Computed values

Compound	Symmetry	Theory	Remark	Result	lab value
NaErMgCl₆	No. 163	r²SCAN+rVV10	4f levels left out	energy above hull (E_hull) 0.0 meV atom⁻¹; theoretical density 3.19 g/cc	-
Rb2TlBaBr5	Cmc21	r²SCAN+rVV10	-	energy above hull (E_hull) 87 meV atom⁻¹; energy of cohesion 3.38 eV per atom; theoretical density 4.20 g/cc; formation enthalpy with spin-orbit coupling -1.842 eV per atom	-
AuScTe2	P21/c	r²SCAN+rVV10	-	energy above hull (E_hull) 82 meV atom⁻¹; energy of cohesion 4.10 eV per atom; theoretical density 7.27 g/cc; formation enthalpy with spin-orbit coupling -0.838 eV per atom	-
K₃AcPu₂O₉	No. 156	DFT (r2SCAN)	-	energy above hull (E_hull) 67 meV atom⁻¹; energy of cohesion 5.21 eV per atom; theoretical density 6.36 g/cc; formation enthalpy with spin-orbit coupling -2.734 eV per atom	-
ordered K₀.₅Li₀.₅NH₂SO₃	No. 4	DFT (r2SCAN)	-	energy above hull (E_hull) 74 meV atom⁻¹; energy of cohesion 4.01 eV per atom; theoretical density 2.12 g/cc	-
Rb₃VBr₇	No. 8	r²SCAN+U+rVV10	-	energy above hull (E_hull) 88 meV atom⁻¹; theoretical density 3.73 g/cc	-
K2AgAlH6	I4/mmm	DFT (r2SCAN)	-	energy above hull (E_hull) 63 meV atom⁻¹; energy of cohesion 2.41 eV per atom; theoretical density 2.90 g/cc	-
Rb₃RhF₇	No. 8	DFT (r2SCAN)	-	energy above hull (E_hull) 39 meV atom⁻¹; energy of cohesion 3.76 eV per atom; theoretical density 3.89 g/cc	-
LiPaSe₃	No. 15	r²SCAN+rVV10	-	energy above hull (E_hull) 33 meV atom⁻¹; energy of cohesion 4.79 eV per atom; theoretical density 5.79 g/cc; formation enthalpy with spin-orbit coupling -1.485 eV per atom	-
DyNpPo₄	No. 44	r²SCAN+rVV10	One compound that might be among its lowest competing phases, Np2Po3 (structure by analogy, space group I-42d, with 40 atoms in its primitive cell), went uncalculated, so the energy above the hull may be too low	energy above hull (E_hull) 31 meV atom⁻¹	-
C₆H₄MoN₆O₈Zn₂	No. 121	r²SCAN+rVV10	-	energy above hull (E_hull) 407 meV atom⁻¹; energy of cohesion 4.84 eV per atom; theoretical density 1.98 g/cc	-
Ce₆RuBr₁₀	No. 2	r²SCAN+U	One compound that might be among its lowest competing phases, Ce3RuBr3 (structure by analogy, space group P2_1/m, with 14 atoms in its primitive cell), went uncalculated, so the energy above the hull may be too low	energy above hull (E_hull) 0.0 meV atom⁻¹	-
Ba₈As₅	No. 12	r²SCAN+rVV10	-	energy above hull (E_hull) 123 meV atom⁻¹; energy of cohesion 3.74 eV per atom; theoretical density 4.05 g/cc	-
orthorhombic BeSiN₂	-	DFT (r2SCAN)	-	energy above hull (E_hull) 0.0 meV atom⁻¹; energy of cohesion 5.91 eV per atom; theoretical density 3.24 g/cc	density 3.24 g/cm³ (298 K, X-ray)
C2H4N6O	Pnn2	r²SCAN+rVV10	-	energy above hull (E_hull) 312 meV atom⁻¹; energy of cohesion 4.39 eV per atom; theoretical density 1.72 g/cc	-
ordered Na₁.₅Li₀.₅ThS₃	No. 12	DFT (r2SCAN)	-	energy above hull (E_hull) 14 meV atom⁻¹; energy of cohesion 4.77 eV per atom; theoretical density 4.26 g/cc; formation enthalpy with spin-orbit coupling -1.904 eV per atom	-